Calculated properties

The Mössbauer signal from 193Ir nuclei in Ir<sub>3</sub>FeZr<sub>8</sub> [C222] was studied in r2SCAN, where its mean isomer shift against Ir metal equals 2.48 mm/s.
Mg2TiAl5 [I4/mmm] was studied in r2SCAN, where its states at the Fermi level per eV per atom of its element (Ti 3d) equals 0.93 and its states at the Fermi level per eV per atom of its element (Al 3p) equals 0.23.